At the hybrid DFT (HSE06) level, SrCrF4(101) surface (I4/mcm) (outermost layer F, subsurface Cr, from the bulk band edges) shows a surface electron affinity of 1.76 eV.

According to hybrid DFT (HSE06), the (010) surface of Mg2GeSiO6 (P21/c) (10.1 Å film) has a surface electron affinity of 2.83 eV.

At the hybrid DFT (HSE06) level, Sr2Cu2CoO2Se2(001) surface (I4/mmm) (outermost layer half a plane of Cu, subsurface Se, from the bulk band edges) shows a surface electron affinity of 3.34 eV.

According to DFT (r2SCAN), the (010) surface of Sr2RhSbO6 (P21/c) (ending in 2 O over Sr, from the bulk band edges) has a surface electron affinity of 4.31 eV.

At the DFT (r2SCAN) level, the (100) surface of AgTi4(PO4)6 (P-1) (ending in O (out of AgO2) over O, from the bulk band edges) shows a surface electron affinity of 8.11 eV.

According to DFT (r2SCAN), Cr4GeS8(111) surface (F-43m) (outermost layer Ge, subsurface 4 S, from the bulk band edges) has a surface electron affinity of 6.04 eV.

At the DFT (r2SCAN) level, Rb2PdC2(11-20) surface (P-3m1) (outermost layer Rb2PdC2, subsurface Rb2PdC2, from the bulk band edges) shows a surface electron affinity of 1.18 eV.

At the rVV10 level, a free-standing 2D crystal of ZrF4 (Ccce) (3L) shows a surface electron affinity of 4.53 eV.

At the DFT-PBEsol level, Ag2TeI4(101) surface (I4/m) (t_film = 11.0 Å) shows a surface electron affinity of 3.99 eV.

At the MS-PBEl level, a free-standing 2D crystal of Hf2SSe3 (P2/m) (2L) shows a surface electron affinity of 4.98 eV.

According to HISS, B4CO4(110) surface (I-4) (t_film = 8.1 Å) has a surface electron affinity of 2.05 eV.

According to DFT (r2SCAN), X2-Lu2SiO5(10-1) surface (outermost layer O, subsurface O and Lu, from the bulk band edges) has a surface electron affinity of 2.42 eV.

At the HSEsol+SOC level, NaBGeO4(100) surface (I-4) (t_film = 7.2 Å) shows a surface electron affinity of 1.68 eV.

At the hybrid DFT (HSE06) level, CsTiF4(100) surface (P4/nmm) (outermost layer F, subsurface TiF, from the bulk band edges) shows a surface electron affinity of 2.32 eV.

According to DFT (r2SCAN), tetragonal CaTiO3(100) surface (outermost layer O, subsurface CaTiO, from the bulk band edges) has a surface electron affinity of 3.85 eV.

At the DFT (r2SCAN) level, Li4SeO5(100) surface (C2/c) (outermost layer Li, subsurface O and Li, from the bulk band edges) shows a surface electron affinity of 2.35 eV.

According to hybrid DFT (HSE06), NaMoSbO5(110) surface (P21/c) (outermost layer O, subsurface O, O, Mo and MoSbO, from the bulk band edges) has a surface electron affinity of 4.02 eV.

At the r2SCAN+SOC level, HgGeS(11-20) surface (P3m1) (t_film = 5.3 Å) shows a surface electron affinity of 4.30 eV.

According to DFT (r2SCAN), InNb3O9(10-2) surface (P21) (outermost layer 2 O, subsurface 2 O and O, from the bulk band edges) has a surface electron affinity of 4.69 eV.

At the DFT (LDA) level, tetragonal BaO2(100) surface (t_film = 20.8 Å) shows a surface electron affinity of 2.12 eV.

According to hybrid DFT (HSE06), tetragonal NaAlH4(112) surface (outermost layer H, subsurface H, from the bulk band edges) has a surface electron affinity of 1.61 eV.

At the hybrid DFT (HSE06) level, the (001) surface of AgCuS (Pnma) (ending in Cu over Ag, from the bulk band edges) shows a surface electron affinity of 4.11 eV.

According to DFT (r2SCAN), ZnScCrS4(110) surface (Imma) (outermost layer half a plane of Zn, subsurface S, from the bulk band edges) has a surface electron affinity of 4.62 eV.

At the r2SCAN+U level, Cr2TeO6(100) surface (P42/mnm) (outermost layer 3 O, subsurface Cr2Te, from the bulk band edges) shows a surface electron affinity of 5.54 eV.